With r²SCAN+U, we obtain for Mn2Na4O5 in Fddd, No. 70 (at a temperature of 600 K) a cubic-to-harmonic force ratio in percent at classical thermal displacements of 25, a percent of heat-carrying phonon scattering due to four-phonon processes of 13 and a tunnelling contribution as a percentage of thermal conductivity of 17. With r²SCAN+U, we obtain for TiCsF4 in P4/nmm, No. 129 (at a temperature of 300 K) a cubic-to-harmonic force ratio in percent at classical thermal displacements of 23, a percent of heat-carrying phonon scattering due to four-phonon processes of 19 and a tunnelling contribution as a percentage of thermal conductivity of 34. Calculations on gamma-Nb4N3 in I4/mmm, No. 139 (at a temperature of 600 K) with r2SCAN meta-GGA yield a cubic-to-harmonic force ratio in percent at classical thermal displacements of 20, a percent of heat-carrying phonon scattering due to four-phonon processes of 46 and a tunnelling contribution as a percentage of thermal conductivity of 3. Calculations on pekovite (SrSi2B2O8) (at a temperature of 300 K) with r2SCAN meta-GGA yield a cubic-to-harmonic force ratio in percent at classical thermal displacements of 12, a percent of heat-carrying phonon scattering due to four-phonon processes of 10 and a tunnelling contribution as a percentage of thermal conductivity of 11. Calculations on CoVSi in F-43m, No. 216 (at a temperature of 300 K) with r2SCAN meta-GGA yield a cubic-to-harmonic force ratio in percent at classical thermal displacements of 11, a percent of heat-carrying phonon scattering due to four-phonon processes of 5 and a tunnelling contribution as a percentage of thermal conductivity of 0.00. With r2SCAN meta-GGA, we obtain for Sn2Co21B6 in Fm-3m, No. 225 (at a temperature of 600 K) a cubic-to-harmonic force ratio in percent at classical thermal displacements of 24, a percent of heat-carrying phonon scattering due to four-phonon processes of 8 and a tunnelling contribution as a percentage of thermal conductivity of 16. Calculations on pirquitasite (SnZnAg2S4) in I-4, No. 82 (at a temperature of 300 K) with r2SCAN meta-GGA yield a cubic-to-harmonic force ratio in percent at classical thermal displacements of 23, a percent of heat-carrying phonon scattering due to four-phonon processes of 37 and a tunnelling contribution as a percentage of thermal conductivity of 13. With r²SCAN+U, we obtain for rhombohedral Fe3B7O13Cl (at a temperature of 600 K) a cubic-to-harmonic force ratio in percent at classical thermal displacements of 15, a percent of heat-carrying phonon scattering due to four-phonon processes of 7 and a tunnelling contribution as a percentage of thermal conductivity of 21. With r2SCAN meta-GGA, we obtain for CuAsSe in Pbcn, No. 60 (at a temperature of 300 K) a cubic-to-harmonic force ratio in percent at classical thermal displacements of 22, a percent of heat-carrying phonon scattering due to four-phonon processes of 11 and a tunnelling contribution as a percentage of thermal conductivity of 10. With r²SCAN+rVV10, we obtain for ZnSr2AsP in Cmc21, No. 36 (at a temperature of 600 K) a cubic-to-harmonic force ratio in percent at classical thermal displacements of 26, a percent of heat-carrying phonon scattering due to four-phonon processes of 16 and a tunnelling contribution as a percentage of thermal conductivity of 23. Calculations on CrSnRuO6 in P42nm (at 600 K) with r²SCAN+U yield a cubic-to-harmonic force ratio in percent at classical thermal displacements of 21, a percent of heat-carrying phonon scattering due to four-phonon processes of 5 and a tunnelling contribution as a percentage of thermal conductivity of 5. Calculations on Au3Ho3Sb4 in I-43d, No. 220 (at a temperature of 600 K) with r2SCAN meta-GGA yield a cubic-to-harmonic force ratio in percent at classical thermal displacements of 28, a percent of heat-carrying phonon scattering due to four-phonon processes of 9 and a tunnelling contribution as a percentage of thermal conductivity of 19.